Computed values

Crystal	Space group	Functional	Result
tetragonal InGaAs2(100) [zincblende (110)] on top of tetragonal LiOH(001)	-	r²SCAN+rVV10 with HSE06 band edges	valence band offset E_v(InGaAs2) − E_v(LiOH) 1.68 eV; conduction band offset E_c(InGaAs2) − E_c(LiOH) -3.94 eV
Cu2ZrTeSeS	C2/m	DFT-r2SCAN	PDOS(E_F) of copper 3d orbitals per eV per atom of Cu 0.016; PDOS(E_F) of zirconium 4d orbitals per eV per atom of Zr 0.14; PDOS(E_F) of tellurium 5s orbitals per eV per atom of Te 0.001; PDOS(E_F) of tellurium 5p orbitals per eV per atom of Te 0.056; PDOS(E_F) of selenium 4p orbitals per eV per atom of Se 0.013; PDOS(E_F) of sulfur 3p orbitals per eV per atom of S 0.006